DFT results

Crystal; Space group; Case; Theory; Root-mean-square displacement of Te along one axis at 298 K by PBEsol [Å]
TiTe; P-6m2; element: Te; PBEsol, harmonic; 0.067